First-principles data

At the DFT (LDA) level, Ge₂MgRh₂Sr (space group P3̄m1) shows a cell volume V (6 atoms) of 111.5 Å³. At the GFN1-xTB (tight binding) level, C₄MoSi₃ (space group Cm) shows a cell volume V (16 atoms) of 191.5 Å³. According to SevenNet-l3i5 (machine-learned potential), GePb (space group P6₃mc) has a cell volume V of 133.4 Å³ and a number of atoms in the cell of 4. At the DFT (r2SCAN) level, AgPdSr₂ (space group Amm2) shows a cell volume V (8 atoms) of 234.2 Å³. According to DFT (r2SCAN), Mo2RhCu (space group Pmmm) has a cell volume V of 56.13 Å³ and a number of atoms in the cell of 4. At the r²SCANh level, ZnUO₄ (zinc uranate) (space group P2₁/c) shows a cell volume V of 157.1 Å³ and a number of formula units Z of 2. According to MACE-MPA-0 (machine-learned potential), AlC₂CuO₆ (space group R3̄) has a cell volume V (hexagonal axes, 30 atoms) of 292.3 Å³. At the MACE-MPA-0 (machine-learned potential) level, Mg₃SeTe₃Zn (space group Cm) shows a cell volume V of 503.2 Å³ and a number of formula units Z of 2. According to MACE-MPA-0 (machine-learned potential), BGa₂InP₄ (space group P4̄m2) has a cell volume V of 156.8 Å³ and a number of atoms in the cell of 8. At the DFT (r2SCAN) level, Be₂KLiP₂ (space group P3̄m1) shows a cell volume V (6 atoms) of 102.9 Å³. At the SevenNet-0 (machine-learned potential) level, In4SiO8 (space group C2/m) shows a cell volume V of 355.2 Å³, a number of formula units Z of 2 and a volume per atom of 13.66 Å³. At the GFN1-xTB (tight binding) level, MoS₃SeW (space group P3m1) shows a cell volume V of 106.4 Å³ and a number of formula units Z of 1. According to HISS, RhW₃ (space group Fm3̄m) has a cell volume V (16 atoms) of 244.4 Å³. At the PET-OMAD-S (machine-learned potential) level, Na₄SnS₄ (sodium tetrathiostannate) (space group P4̄2₁c) shows a cell volume V (Z = 2) of 422.3 Å³ and a volume per atom of 23.46 Å³. According to r²SCAN+SOC, Nb₂RhTa₃ (space group P4/mmm) has a cell volume V (Z = 1) of 103.5 Å³ and a volume per atom of 17.25 Å³. According to DFT (r2SCAN), CoN₄Zr₄ (space group P4/nmm) has a cell volume V (18 atoms) of 217.6 Å³. At the vdW-DF3-opt1 level, Ag₂BaSn₃ (space group P6/mmm) shows a cell volume V of 158.2 Å³, a number of atoms in the cell of 6 and a volume per atom of 26.36 Å³. At the DFT-PBEsol level, AgCs₃F₄ (space group Immm) shows a cell volume V (16 atoms) of 377.9 Å³. According to MACE-MPA-0+D3(BJ) (machine-learned potential), BaO₆SrZr₂ (space group R3m) has a cell volume V (hexagonal axes) of 446.5 Å³, a number of formula units Z of 3 and a volume per atom of 14.88 Å³. At the PET-OMAD-S+D3(BJ) (machine-learned potential) level, Al₄GaInN₆ (space group Cm) shows a cell volume V (Z = 2) of 268.2 Å³ and a volume per atom of 11.17 Å³. According to BLYP, Ba₃GeS₅ (space group Pnma) has a cell volume V of 1095 Å³ and a number of formula units Z of 4. According to DFT-PBEsol, CuNbNi (space group I4mm) has a cell volume V of 78.87 Å³ and a number of atoms in the cell of 6. According to r²SCAN+D3(BJ)-ATM, Bi₂NaO₆Sc (space group R3) has a cell volume V (hexagonal axes) of 417.2 Å³ and a number of atoms in the cell of 30. At the DFT-PBEsol level, Mg₂RaSe₄Sr (space group Cm) shows a cell volume V of 452.3 Å³ and a number of atoms in the cell of 16. According to MACE-MPA-0 (machine-learned potential), Heusler AlFe₂V has a cell volume V (Z = 4) of 187.7 Å³. According to DFT (r2SCAN), VRe2C2 (space group P63/mmc) has a cell volume V (Z = 2) of 105.9 Å³. At the r²SCAN-L level, NbSi (space group Pnma) shows a cell volume V (8 atoms) of 123.2 Å³. According to rigid-ion Morse (force field), MgNiO₂ (space group R3̄m) has a cell volume V (hexagonal axes, 12 atoms) of 112.3 Å³. At the SevenNet-l3i5 (machine-learned potential) level, AgAsO₃ (space group R3m) shows a cell volume V (hexagonal axes) of 237.9 Å³, a number of formula units Z of 3 and a volume per atom of 15.86 Å³. At the DFT (r2SCAN) level, Zr3SnN2 (space group P63/mmc) shows a cell volume V of 185.2 Å³ and a number of atoms in the cell of 12. At the DFT (r2SCAN) level, Cr₃O₈Rb (space group C2/m) shows a cell volume V (Z = 2) of 373.7 Å³ and a volume per atom of 15.57 Å³. At the DFT (r2SCAN) level, CdN₂Sr₂ (space group I4/mmm) shows a cell volume V (Z = 2) of 203.2 Å³.